Simulation summary

r2SCAN+rVV10 predicts that Ag3NpBr6Cl2 in C2/m, no. 12 has a conventional cell volume of 662.4 Å³, a number of formula units Z of 2 and a volume per atom of 27.60 Å³.
MACE-MPA-0 (machine-learned potential) predicts that TiCu7Au2 in C2/m, no. 12 has a volume of the conventional unit cell of 273.3 Å³ and a number of atoms in the cell of 20.
PET-OMAD-S (machine-learned potential) gives MgTaVO6 in Cm, no. 8 a unit cell volume (Z = 2) of 209.5 Å³.
rev-vdW-DF2 predicts that ilmenite NaNbO3 has a unit-cell volume (hexagonal axes, Z = 6) of 387.6 Å³.
GGA-PBE predicts that isoferroplatinum (FePt3) (remark: not the ground state) has a unit cell volume of 59.85 Å³, a number of atoms in the cell of 4 and a volume per atom of 14.96 Å³.
GGA-PBEsol gives α-Sn in Fd-3m a unit cell volume of 277.5 Å³, a number of atoms in the cell of 8 and a volume per atom of 34.69 Å³.
r²SCAN gives BeB2O4 in Cc, no. 9 a volume of the unit cell (Z = 8) of 398.7 Å³ and a volume per atom of 7.120 Å³.
HSE gives TiCo3Zn2 in P4/mmm, no. 123 a cell volume (6 atoms) of 71.25 Å³.
r²SCAN predicts that BaCdZnP2 in P3m1, no. 156 has a unit cell volume of 120.3 Å³, a number of atoms in the cell of 5 and a volume per atom of 24.07 Å³.
LDA predicts that (NH4)6Sb4(SO4)3F12 in P3, no. 143 has a cell volume (183 atoms) of 1748 Å³ and a volume per atom of 9.550 Å³.
HSE gives MgZnHfO4 in Cm, no. 8 a conventional cell volume of 179.5 Å³, a number of formula units Z of 2 and a volume per atom of 12.82 Å³.
r²SCAN predicts that PdTeSe in Pmn2_1, no. 31 has a volume of the unit cell (6 atoms) of 140.0 Å³.